DFT results

| formula | space group | theory | magnetic moment [μB/formula unit] |
|---|---|---|---|
| Fe3Ge2O8 | P21/c, no. 14 | r2SCAN+U | 4.00 |